At the RPA@r2SCAN level, RbAgBr2 in R-3m shows a ΔH_f of -1.27 eV/atom.

At the r2SCAN meta-GGA level, ScNiGa5 in P4/mmm shows a ΔH_f of -0.47 eV/atom.

According to HSEsol, CdAlSiAs3 in Cc has a ΔH_f of -0.32 eV/atom.

According to r2SCAN meta-GGA, Sr2Pd3AlSi4 in P-4m2 has a ΔH_f of -0.67 eV/atom.